DFT results

When BaPt2Zn4 (I4/mmm) is calculated with PBEsol, the lowest ω_opt(Γ) (< 0 if imaginary) is 69.65 cm⁻¹, the basal-plane resistivity due to electron-phonon scattering at 300 K is 21.27 μΩ-cm, the phonon resistivity ρph parallel to c at T = 300 K is 34.51 μΩ-cm, the electron-phonon interaction constant lambda is 0.532 and the electronic mean free path ℓ at 300 K is 5.780 nm.
When a Nb-on-W substitution (Nb_W) in calcium tungstate (CaWO4) (I41/a) is calculated with DD-RSH-CAM (remark: further charges may be stable), the charge-state transition level (+1/0) referenced to the VBM is 2.38 eV, the charge-state transition level (+1/0) under the CBM is 4.96 eV, the charge-state transition level (0/−1) referenced to the VBM is 2.48 eV and the charge-state transition level (0/−1) under the CBM is 4.86 eV.
When YMnSe3 (Pnma) is calculated with r2SCAN, the average Bader volume of Y is 15.3 Å^3, the average Bader volume of Mn is 11.1 Å^3 and the average Bader volume of Se is 27.0 Å^3.
When digallium pentatelluride (Ga2Te5) (I4/m) is calculated with r2SCAN+rVV10 (remark: without LO-TO splitting), the top zone-centre optical mode is 235 cm⁻¹.
When BaAg2Au4 (I4/mmm) is calculated with r2SCAN, the 5p orbital population per Ba atom (occupied states) is 6.0, the occupied Ba 5p band centre relative to EF is -13.37 eV, the 4d orbital population per Ag atom (occupied states) is 9.9, the occupied Ag 4d band centre relative to EF is -4.47 eV, the 5d orbital population per Au atom (occupied states) is 9.8 and the occupied Au 5d band centre relative to EF is -4.18 eV.
When half-Heusler MgPdSb (F-43m) is calculated with WC, the electronic density of states near the Fermi level (within about 0.2 eV) is 0.415 states/eV per atom and the avg. Fermi velocity vF is 8.099 10⁵ m/s.
We ran r2SCAN on Heusler Ni2TiGa (Fm-3m) and found that its shear modulus G is 56 GPa and its Young modulus is 153 GPa.
When CuAuSe2S2 (P21/m) is calculated with r2SCAN, the ω_max is 365 cm⁻¹, the ωLO,max at Γ is 365 cm⁻¹, the average phonon wavenumber is 177 cm⁻¹, the Debye temperature from the mean phonon frequency is 339 K, the largest frequency gap in the phonon band structure is 13 cm⁻¹ and the zero-point vibrational energy (ZPVE) is 32.8 meV atom⁻¹.
When MoPtNi2 (Pmm2) is calculated with PBEsol, the lowest ω_opt(Γ) (< 0 if imaginary) is 108.6 cm⁻¹, the electron-phonon interaction constant lambda is 0.560 and the electronic mean free path ℓ at 300 K is 3.099 nm.
When ScPtGaAl (Cmc21) is calculated with r2SCAN, the D(EF) is 0.34 per eV per atom.
We ran HSE06 on YZr2NbO8 (I-4) and found that its density ρ is 5.856 g/cc, its avg. NN distance rNN is 1.993 Å, its lattice parameter a is 5.153 Å, its unit cell dimension c is 10.51 Å and its mean Y-site bond distance (CN = 8) is 2.329 Å.
We ran r2SCAN on Hf3FePt12 (P4/mmm) and found that its V/N is 15.7 A^3/atom.
We ran r2SCAN on La6CO5 (C2/m) and found that its unscreened Drude plasma frequency ħω_p is 5.01 eV, its lowest bare plasma energy over all polarisations is 4.81 eV, its ħω of the lowest plasmon is 12.64 eV, its localized surface plasmon resonance quality factor −ε1/ε2 at 633 nm is 0.42, its opaque-surface solar absorptance α_sol is 38 % and its fraction of daylight transmitted by a 10-nm-thick film is 72 %.
When C14H32B2MnO18 (P-1) is calculated with r2SCAN+rVV10, the V/N is 8.6 A^3/atom.
When CsLiBaP2O7 (P21/c) is calculated with r2SCAN, the modulus of the lithium nuclear quadrupole coupling e²Qq/h is 0.063 MHz, the highest NQR transition frequency for Li is 0.034 MHz, the Ba-site Vzz is 9.05 ×10²¹ V/m², the EFG asymmetry (Ba) is 0.41, the modulus of the barium nuclear quadrupole coupling e²Qq/h is 51.6 MHz and the highest NQR transition frequency for Ba is 26.5 MHz.
We ran PBEsol on Mg2La3In4 (001) (C2/m) (film 17.2 angstroms in thickness) and found that its electronic density of states near the Fermi level (within about 0.2 eV) is 0.720 states/eV per atom.